Calculated properties

r²SCAN predicts that CaCu5-type GdCo5 has a cohesive energy per atom of 4.67 eV per atom and a ρ of 9.02 g/cm³. Experiment gives it a density of 8.828 g/cm³ (CaCu5 type, X-ray density). AFQMC gives ordered AlSCl0.5Br0.5 (No. 8) a cohesive energy per atom of 4.076 eV per atom. AFQMC predicts that Br6 Se1 Tl2 (No. 87) has a cohesive energy per atom of 2.287 eV per atom. r²SCAN+rVV10 gives P1 Y3 (No. 62) a cohesive energy per atom of 5.03 eV per atom and a ρ of 4.69 g/cm³. r²SCAN gives Bi1 Ni1 Pt5 (No. 123) a cohesive energy per atom of 5.10 eV per atom and a ρ of 17.15 g/cm³. r²SCAN gives Al1 Ca1 Sr1 (No. 12) a cohesive energy per atom of 2.65 eV per atom and a ρ of 2.24 g/cm³. r²SCAN predicts that Ba2NpCmO6 (No. 225) has a cohesive energy per atom of 6.19 eV per atom, a ρ of 8.28 g/cm³ and a formation energy per atom including spin-orbit coupling of -3.298 eV per atom. r²SCAN gives ordered Ba0.125Sr0.125Ca0.75 (No. 187) a cohesive energy per atom of 2.01 eV per atom and a ρ of 2.03 g/cm³.